Th3Cu2Ge4 (C2/m)
functional: r2SCAN meta-GGA
cell volume (Z = 2): 380.5 Å³

tetragonal TiTaMo6 (P4/mmm, tetragonal)
functional: GGA-PBEsol
cell volume (8 atoms): 124.3 Å³

monoclinic FePS3 (C2/m, monoclinic)
functional: rev-vdW-DF2
remark: not the ground state
cell volume: 376.0 Å³
number of formula units Z: 4

tetragonal SrRhCuGe2 (I-4m2, tetragonal)
functional: r2SCAN meta-GGA
cell volume (Z = 2): 189.3 Å³
volume per atom: 18.93 Å³

A15 Nb3Ir
functional: GGA-PBEsol
cell volume: 133.0 Å³
number of atoms in the cell: 8

hexagonal TaNbC2 (P-6m2, hexagonal)
functional: GGA-PBE
cell volume: 53.21 Å³
number of formula units Z: 1
volume per atom: 13.30 Å³

orthorhombic La2PdS5 (Pmc21, orthorhombic)
functional: r²SCAN+rVV10
cell volume: 349.0 Å³
number of formula units Z: 2

Ti4Ta2NbMoC8 (Pm)
functional: r2SCAN meta-GGA
cell volume: 169.5 Å³
number of atoms in the cell: 16
volume per atom: 10.59 Å³

L10 CoNi
functional: GGA-PBE
cell volume (2 atoms): 21.82 Å³
volume per atom: 10.91 Å³

trigonal PbCdSSe (P3m1, trigonal)
functional: PET-MAD-S 1.6 (machine-learned potential)
cell volume: 383.1 Å³
number of atoms in the cell: 12

IrCu3Al6 (P3m1)
functional: r2SCAN meta-GGA
cell volume: 149.1 Å³
number of atoms in the cell: 10

orthorhombic Zr2PtSb4 (Pbam, orthorhombic)
functional: r²SCAN+rVV10
cell volume: 347.6 Å³
number of atoms in the cell: 14

La3Ni (Pnma)
functional: r²SCAN+rVV10
cell volume (Z = 4): 470.9 Å³
volume per atom: 29.43 Å³

hexagonal NiCu3 (P-6m2, hexagonal)
functional: RPBE
cell volume (4 atoms): 48.16 Å³
volume per atom: 12.04 Å³

orthorhombic KSeCN (Pbcm, orthorhombic)
functional: r²SCAN+rVV10
cell volume (16 atoms): 348.0 Å³

orthorhombic SnSiO4 (Cmmm, orthorhombic)
functional: GGA-PBE
cell volume: 122.6 Å³
number of formula units Z: 2

orthorhombic Sr2SnTiO6 (Pmm2, orthorhombic)
functional: GGA-PBEsol
cell volume (Z = 1): 126.4 Å³

RbNa2CoO3 (Pmmn)
functional: PBE+U
cell volume: 242.5 Å³
number of atoms in the cell: 14

rhombohedral CdS (R3m, rhombohedral)
functional: GGA-PBEsol
cell volume (hexagonal axes, 30 atoms): 744.4 Å³
volume per atom: 24.81 Å³

trigonal InTaN (P-3, trigonal)
functional: r2SCAN meta-GGA
cell volume: 1166 Å³
number of formula units Z: 24

Pb4SeTeS2 (Cmmm)
functional: GGA-PBEsol
cell volume: 452.7 Å³
number of atoms in the cell: 16

rhombohedral ordered Hg0.2Zn0.8S0.6Te0.4 (R3m, rhombohedral)
functional: Stillinger-Weber (force field)
cell volume (hexagonal axes, 30 atoms): 718.8 Å³
volume per atom: 23.96 Å³

orthorhombic CaLaNiCu (Amm2, orthorhombic)
functional: HSEsol
cell volume (8 atoms): 182.6 Å³
volume per atom: 22.82 Å³

orthorhombic InGaAlN3 (Imm2, orthorhombic)
functional: DFT-LDA
cell volume: 145.0 Å³
number of atoms in the cell: 12
volume per atom: 12.08 Å³

SrYSi4 (I-4m2)
functional: MS-B86bl
cell volume (Z = 2): 256.0 Å³

orthorhombic K2PdBr3Cl (Amm2, orthorhombic)
functional: SevenNet-l3i5 (machine-learned potential)
cell volume (Z = 2): 487.9 Å³

In3As2Sb (I-4m2)
functional: GGA-PBEsol
cell volume (Z = 2): 363.6 Å³

cubic Fe7Ni8Ge8 (F-43m, cubic)
functional: r2SCAN meta-GGA
cell volume: 1331 Å³
number of atoms in the cell: 92
volume per atom: 14.47 Å³

CuAu-I Al0.5In0.5As
functional: DFT-LDA
cell volume (4 atoms): 98.60 Å³

CsNaZnS2 (C2/c)
functional: PET-OMAD-S (machine-learned potential)
cell volume: 514.6 Å³
number of atoms in the cell: 20

tetragonal Sc5Ag4Si (P4/mmm, tetragonal)
functional: PET-OMat-S (machine-learned potential)
cell volume (10 atoms): 198.2 Å³

cubic ordered Sr0.75Ca0.25O (Pm-3m, cubic)
functional: r2SCAN meta-GGA
cell volume (8 atoms): 131.3 Å³